crystal, space group, case, functional, remark, "maximum p-type power factor (direction-averaged, from a model fitted to full matrix elements) [μW/(cm K²)]"
LiTaRhIn, "F-43m, No. 216", carriers: holes, "a model fitted to full electron-phonon transport (PBEsol, on bands fitted to HSE06's, with spin-orbit coupling)", -, 33
Ba3Ag2S4, "C2/m, No. 12", -, "a model fitted to full electron-phonon transport (PBEsol, on bands fitted to HSE06's, with spin-orbit coupling)", not converged, 2.0